Calculated properties

| formula | space group | method | remark | orientationally averaged electronic relative permittivity εr,∞ | n∞ (orientational average) |
|---|---|---|---|---|---|
| MgLaNO | Pmc21 | PBEsol | doubtful | 5.765 | 2.401 |